Calculated properties

Mg4ZnO5 (Immm), -3% biaxial strain in the (010) plane, other dimensions held | DD-PBE0 | calculated smallest direct gap 7.163 eV
amorphous silicon-carbon-nitrogen-hydrogen (22 at.% Si, 46 at.% C, 14 at.% N and 18 at.% H, 2.382 g/cm3) | r2SCAN+rVV10 (remark: a learned potential made the glass; this method failed its lab check; its conductivities tend to be low) | Allen-Feldman thermal conductivity at 300 K 1.07 W/(m K) | thermal diffusivity at 300 K 0.559 mm²/s
TaPt (P4/nmm, no. 129) | SCAN+rVV10 | calculated band gap 0.0 eV [experiment: TaPt (phase not stated): band gap 0 eV (a metal, no gap)]
Ca2Eu2P2O (I4/mmm) | r2SCAN | nearest neighbours (Ca–O) 2.26 Å | nearest neighbours (Eu–O) 2.70 Å | nearest neighbours (Eu–P) 3.01 Å